DFT results

We ran DFT-r2SCAN on Mo2RhPd (space group P4/mmm) and found that its permittivity at 633 nm (ε1) is -7.4 and its permittivity at 633 nm (ε2) is 40.
We ran DFT-r2SCAN on BaPd2InGa (space group No. 129) and found that its permittivity at 633 nm (ε1) is -12 and its permittivity at 633 nm (ε2) is 14.
When Y2MgZn7 (space group No. 115) is calculated with DFT-r2SCAN, the permittivity at 633 nm (ε1) is -5.9 and the permittivity at 633 nm (ε2) is 11.
We ran DFT-r2SCAN on Ti5ZnAl2 (space group No. 139) and found that its permittivity at 633 nm (ε1) is -2.2 and its permittivity at 633 nm (ε2) is 18.